With r²SCAN, we obtain for Ag₃KMg₄O₁₆P₄ [P6₃] a total magnetic moment per formula unit of 0.00 μB. Calculations on C₁₃H₁₀CuN₂O₆ [P1̄] with r2SCAN+rVV10 yield a total magnetic moment per formula unit of 1.00 μB. Calculations on the molybdenum vanadium sulfide MoVS₄ [P6̄m2] with PBE+D3(BJ) yield a total magnetic moment per formula unit of 0.74 μB. With r²SCAN, we obtain for the cesium cadmium gallium sulfide CsCdGaS₃ [P222₁] a total magnetic moment per formula unit of 0.00 μB. With r²SCAN, we obtain for intermetallic Y₂Pt₂HgPb₂ [P4̄m2] a total magnetic moment per formula unit of 0.00 μB. Calculations on the rubidium lithium molybdenum chloride RbLiMoCl₆ [C2] with r2SCAN+U+rVV10 yield a total magnetic moment per formula unit of 2.00 μB. Calculations on intermetallic Ru₁₃Sn₃ [Pm3̄m] with r²SCAN (remark: another spin order may be lower) yield a total magnetic moment per formula unit of 17.38 μB. With r²SCAN, we obtain for the praseodymium tin sulfide Pr₂SnS₅ [Pbam] (remark: 4f moments left out) a total magnetic moment per formula unit of 0.00 μB.